DFT results

Compound; Space group; Method; Result
HfCo₂; No. 227; PET-OMat-S (machine-learned potential); "conventional cell volume (24 atoms) 323.0 Å³; volume per atom 13.46 Å³"
Mn3Ga; Pm-3m; r²SCAN; "unit-cell volume 57.00 Å³; number of formula units Z 1"
Hf₂VSe₆; No. 148; r2SCAN+D3(BJ); "cell volume V (hexagonal axes) 629.7 Å³; number of formula units Z 3; volume per atom 23.32 Å³"
BaSr2Br5Cl; Amm2; r²SCAN; "cell volume V 1101 Å³; number of formula units Z 4"
BAl₃AsSb₃; No. 160; HSE06; "volume of the unit cell (hexagonal axes) 595.5 Å³; number of atoms in the cell 24"
MgRuIrGa; F-43m; TM; cell volume V (Z = 4) 223.1 Å³
Hf₃ZrCN₃; No. 25; PBEsol; "cell volume 93.40 Å³; number of formula units Z 1; volume per atom 11.67 Å³"
BeCd₂HgTe₄; No. 121; LDA; "unit cell volume 477.3 Å³; number of formula units Z 2"